DFT results

Ti2ZrSe4Te2 (C2/m); PBE+D3(BJ); unit cell volume (18 atoms) 420.4 Å³; volume per atom 23.36 Å³
HfZrTi2O8 (I-4m2); DFT-PBEsol; volume of the conventional unit cell (24 atoms) 289.3 Å³
Ti2VBr6 (Pnn2); r²SCAN+rVV10; volume of the conventional unit cell (Z = 2) 456.7 Å³
Zr2MoGe2 (P4/mbm); DFT-HSE06; unit cell volume 176.6 Å³; number of atoms in the cell 10; volume per atom 17.66 Å³
YFe2GeP (I4mm); DFT-PBEsol; conventional cell volume 144.1 Å³; number of formula units Z 2
CoMnFeF6 (Cm); r²SCAN+U; unit-cell volume (Z = 2) 225.4 Å³
BaSrGe2O6 (P4/mmm); PBE+D3(BJ); unit cell volume 120.5 Å³; number of atoms in the cell 10
MgZn2Se2Te (P3m1); PET-OMat-S+D3(BJ) (machine-learned potential); unit cell volume (6 atoms) 154.1 Å³; volume per atom 25.69 Å³
Cs2AuH (R-3m); MS1; volume of the conventional unit cell (hexagonal axes, Z = 3) 506.0 Å³; volume per atom 42.16 Å³
Hg2SSe (P-4m2); WC; cell volume V 219.0 Å³; number of formula units Z 2; volume per atom 27.38 Å³
ZrTi2ZnIn2 (I4/mmm); PET-OMat-S (machine-learned potential); cell volume 457.3 Å³; number of formula units Z 4
AuPd2NiSn2 (P3m1); PET-OMat-S (machine-learned potential); unit cell volume (Z = 1) 102.3 Å³
MnCrP8 (C2); AM05; unit cell volume (20 atoms) 291.7 Å³
LiGdO2 (Pnma); SevenNet-0 (machine-learned potential); unit cell volume (Z = 4) 211.6 Å³
bcc Fe (Im-3m); DFT (LDA); unit cell volume 20.87 Å³; number of atoms in the cell 2
rock-salt CsF (Fm-3m); DFT-r2SCAN; cell volume 217.3 Å³; number of atoms in the cell 8
InBAs2 (R3m); r²SCAN+D4; unit-cell volume (hexagonal axes) 246.6 Å³; number of formula units Z 3; volume per atom 20.55 Å³
Ag2HgSiSTe3 (Cm); MS-B86bl; unit cell volume (Z = 2) 478.5 Å³; volume per atom 29.90 Å³
Pr2Dy2Bi2O8BrCl (P4mm); DFT-HSE06; cell volume V 287.5 Å³; number of atoms in the cell 16; volume per atom 17.97 Å³
Al6AsP5 (C2); r²SCAN+rVV10; volume of the unit cell 499.7 Å³; number of atoms in the cell 24; volume per atom 20.82 Å³
Nb2WMo (C2/m); SG4; unit cell volume 131.0 Å³; number of formula units Z 2
Pb2CaNBi (P4/mmm); DFT-r2SCAN; cell volume V (5 atoms) 126.7 Å³
CrTiTaO6 (P42nm); r²SCAN+U; unit-cell volume 193.1 Å³; number of atoms in the cell 18
Gd2Fe3Si6 (Cmmm); PBE+U; volume of the unit cell (Z = 2) 355.1 Å³; volume per atom 16.14 Å³